Formula & Case & Functional & Surface ionisation energy [eV] \\
\hline
scheelite-type zirconium germanate(101) & d_slab = 8.8 Å & DFT (r2SCAN) & 6.4 \\